Computed values

Sr2RhPt [Amm2]; r2SCAN; shear modulus 20.4 GPa; Young's modulus (Y) 53.7 GPa; Poisson's ratio (μ) 0.32; density 7.08 g/cm³; bulk modulus B 48.7 GPa; universal anisotropy index A^U 0.74
Ca2HfO4 [Pbca], at 300 K; r2SCAN; phonon frequency below which 50% of the heat is carried for a grain size of 100 nm 75 1/cm; phonon frequency below which 90% of the heat is carried for a grain size of 100 nm 273 1/cm
(101)-oriented Sr10Bi4O3 surface [I4/mmm], top layer a half layer of SrO, then Sr, SrO and Sr; r²SCAN+rVV10; out-of-plane displacement of outer strontium atoms (positive away from the slab centre) 0.19 Å; out-of-plane displacement of outer oxygen atoms (positive away from the slab centre) -0.19 Å
BaGd2O4 [Fd-3m], at 300 K; r2SCAN; κ_lat 8.4 W m⁻¹ K⁻¹; isotope-pure lattice thermal conductivity (LTC) 8.4 W m⁻¹ K⁻¹; polycrystalline lattice thermal conductivity (100 nm grain size) 4.3 W m⁻¹ K⁻¹; phonon thermal diffusivity Dph 4.3 mm²/s; volumetric heat capacity at constant volume 1.95 MJ/(m³ K); heat-capacity-weighted anharmonic phonon linewidth as a percentage of frequency 2.7
InGaZnO4 [P2/m], F on O's site next to F on O's site, an ordered alloy; PBE0; binding energy of the complex for (F_{O}–F_{O}) (q = +2) formed from F_{O} (q = +1) + F_{O} (q = +1) (positive if bound) -0.25 eV
trichromium dicarbide [Cmcm], cobalt-for-chromium substitution (CoCr) (site 1 of 2), 1 in 18; OFR2; density of states within about 0.4 eV of the Fermi energy 0.788 states/eV per atom
ThRe4P2 [Cmmm]; r2SCAN; unscreened Drude ħω_p 2.87 eV; minimum principal-axis bare plasma energy ħω_p,min 1.84 eV; lowest bulk plasmon energy 21.86 eV; solar absorptance of an opaque sample 49 %; visible transmittance T_vis at a film thickness of 10 nm 16 %; hyperbolic window width 0.02 eV
Y3VO7 [C2221]; r2SCAN; V/N 12.7 Å3/atom
Ca4AlSn3 [Pmm2]; r2SCAN; λ at the reflectance dip 400 nm; reflectance R(λ_dip) 43 %
film of cubic LiCl(100) on tetragonal Ca2ZnN2(001); r²SCAN+rVV10; work of separation 0.924 J m-2; shortest film–substrate distance 2.27 Å; interface dipole 2.59 eV
rock salt magnesium monosulfide; r²SCAN+rVV10, Reuss's bound at 300 K; bulk modulus in the Reuss approximation at T = 300 K from the r2SCAN meta-GGA 77.1 GPa; vs observed: bulk modulus = 78.9 GPa
Zn3Ti2O7 [Cmc21], n-type carriers; r²SCAN + SOC; thermopower at 900 K for a doping level of 1e+18 cm⁻³ -856 μV K⁻¹; thermopower at 900 K for a doping level of 1e+19 cm⁻³ -658 μV K⁻¹; thermopower at 900 K for a doping level of 1e+20 cm⁻³ -460 μV K⁻¹; thermopower at 900 K for a doping level of 1e+21 cm⁻³ -264 μV K⁻¹
cubic CaF2(110) deposited on tetragonal ZnSnP2(110); r²SCAN+rVV10 with HSE06 band edges; Ev(CaF2) - Ev(ZnSnP2) -5.12 eV; Ec(CaF2) - Ec(ZnSnP2) 2.66 eV
CaZn3F8 [Cm]; r2SCAN (remark: signs depend on the cell's orientation); piezoelectric coefficient d11 -4.3 pC/N; piezoelectric coefficient d12 1.3 pC/N; piezoelectric coefficient d13 -1.2 pC/N; piezoelectric coefficient d15 3.2 pC/N; piezoelectric coefficient d24 -4.6 pC/N; piezoelectric coefficient d26 1.6 pC/N
beta-wolfram, W 4f level, reference: tungsten, in space group 229; r2SCAN; binding energy EB (EF = 0) 31.19 eV; XPS chemical shift -0.21 eV; initial-state contribution to the core-level shift -0.23 eV; screening contribution to ΔEB 0.02 eV
Rb4Th2(P2Se6)3 [P-1], nitrogen-for-selenium substitution (NSe), site 2i at 0.11 0.27 0.83, in the growth that favours it most; r²SCAN+rVV10 with HSE06 band edges; defect formation enthalpy with the Fermi energy at midgap 1.32 eV